With r2SCAN+rVV10, we obtain for a-(In₂O₃)₀.₆(ZnO)₀.₃₀₄(SnO₂)₀.₀₉₆ (remark: a learned potential made the glass) a vibrational entropy at 300 K of 2.71 k_B per atom and a zero-point vibrational energy of 59.7 meV per atom.

Calculations on Sr3Al4 in Cmcm with r2SCAN yield a convex hull distance ΔE_hull of 87 meV per atom, a cohesive energy E_c of 3.02 eV atom⁻¹, a density of states at the Fermi level of 0.60 per eV per atom, a band-structure Sommerfeld coefficient γ_band of 9.87 mJ/(mol K²) and a crystal density of 3.01 g cm⁻³.

Calculations on Ru₄ZnAl₅ in P4/mmm with r2SCAN yield a convex hull distance ΔE_hull of 72 meV per atom, a cohesive energy E_c of 5.09 eV atom⁻¹, a density of states at the Fermi level of 0.58 per eV per atom, a band-structure Sommerfeld coefficient γ_band of 13.7 mJ/(mol K²) and a crystal density of 7.43 g cm⁻³.

Calculations on Pd₉Ga₂Sn in P4/mmm with r2SCAN yield a convex hull distance ΔE_hull of 47 meV per atom, a cohesive energy E_c of 4.28 eV atom⁻¹, a density of states at the Fermi level of 0.77 per eV per atom, a band-structure Sommerfeld coefficient γ_band of 21.8 mJ/(mol K²), a crystal density of 11.13 g cm⁻³ and a formation energy per atom including spin-orbit coupling of -0.455 eV atom⁻¹.

Calculations on Ca₂NiAs₂ in Cmc2₁ with r2SCAN yield a convex hull distance ΔE_hull of 90 meV per atom, a cohesive energy E_c of 3.89 eV atom⁻¹, a density of states at the Fermi level of 0.46 per eV per atom, a band-structure Sommerfeld coefficient γ_band of 5.35 mJ/(mol K²) and a crystal density of 4.25 g cm⁻³.

Calculations on Ca₆Ni₅O₁₅ in P2₁ with r2SCAN+U yield an isochoric heat capacity C_V at T = 50 K of 55 J/(mol K), an isochoric heat capacity C_V at T = 100 K of 179 J/(mol K), an isochoric heat capacity C_V at T = 200 K of 385 J/(mol K), an isochoric heat capacity C_V at T = 298 K of 497 J/(mol K), an isochoric heat capacity C_V at T = 600 K of 603 J/(mol K) and an isochoric heat capacity C_V at T = 1000 K of 632 J/(mol K).

With r2SCAN, we obtain for Nb4CoRh5 in P-1 a convex hull distance ΔE_hull of 52 meV per atom, a cohesive energy E_c of 6.15 eV atom⁻¹, a density of states at the Fermi level of 0.72 per eV per atom, a band-structure Sommerfeld coefficient γ_band of 16.9 mJ/(mol K²) and a crystal density of 10.46 g cm⁻³.

With PBEsol+DMFT, we obtain for RhGa₂In in I-4m2 a linear specific heat coefficient γ of 6.468 mJ/(mol K²).

Calculations on LaAu₂Si₂ in I4/mmm with r2SCAN yield a S_vib at 50 K of 33.5 J/(mol K), a S_vib at 100 K of 80.5 J/(mol K), a S_vib at 200 K of 148.0 J/(mol K), a S_vib at 298 K of 193.5 J/(mol K), a S_vib at 600 K of 277.5 J/(mol K) and a S_vib at 1000 K of 340.5 J/(mol K).

Calculations on LaMg2Ag2In2 in R-3m with r2SCAN yield a convex hull distance ΔE_hull of 72 meV per atom, a cohesive energy E_c of 2.89 eV atom⁻¹, a density of states at the Fermi level of 0.49 per eV per atom, a band-structure Sommerfeld coefficient γ_band of 8.05 mJ/(mol K²) and a crystal density of 6.38 g cm⁻³.

With r2SCAN, we obtain for ordered Hf₂Ga₀.₅Al₀.₅ in P4/mcc a convex hull distance ΔE_hull of 19 meV per atom, a cohesive energy E_c of 5.70 eV atom⁻¹, a density of states at the Fermi level of 0.87 per eV per atom, a band-structure Sommerfeld coefficient γ_band of 6.12 mJ/(mol K²), a crystal density of 11.28 g cm⁻³ and a formation energy per atom including spin-orbit coupling of -0.389 eV atom⁻¹.

Calculations on LiErGe in P-62m with r2SCAN yield a convex hull distance ΔE_hull of 0.0 meV per atom, a density of states at the Fermi level of 0.04 per eV per atom, a band-structure Sommerfeld coefficient γ_band of 0.30 mJ/(mol K²) and a crystal density of 6.93 g cm⁻³.

Calculations on V₃ZnN in Cmcm with r2SCAN yield a convex hull distance ΔE_hull of 73 meV per atom, a cohesive energy E_c of 4.70 eV atom⁻¹, a density of states at the Fermi level of 0.40 per eV per atom, a band-structure Sommerfeld coefficient γ_band of 4.70 mJ/(mol K²) and a crystal density of 6.56 g cm⁻³.

With r2SCAN, we obtain for Ni₃PtCu in C2/m a convex hull distance ΔE_hull of 113 meV per atom, a cohesive energy E_c of 4.68 eV atom⁻¹, a density of states at the Fermi level of 0.90 per eV per atom, a band-structure Sommerfeld coefficient γ_band of 10.55 mJ/(mol K²), a crystal density of 12.16 g cm⁻³ and a formation energy per atom including spin-orbit coupling of 0.022 eV atom⁻¹.

Calculations on PdVS₂ in R3m with r2SCAN yield a convex hull distance ΔE_hull of 146 meV per atom, a cohesive energy E_c of 4.45 eV atom⁻¹, a density of states at the Fermi level of 0.50 per eV per atom, a band-structure Sommerfeld coefficient γ_band of 4.72 mJ/(mol K²) and a crystal density of 5.87 g cm⁻³.

With r2SCAN, we obtain for Pr3Au6Sn5 in Pmmn (remark: 4f levels left out) a convex hull distance ΔE_hull of 0.0 meV per atom, a density of states at the Fermi level of 0.35 per eV per atom, a band-structure Sommerfeld coefficient γ_band of 11.6 mJ/(mol K²), a crystal density of 11.19 g cm⁻³ and a formation energy per atom including spin-orbit coupling of -0.657 eV atom⁻¹.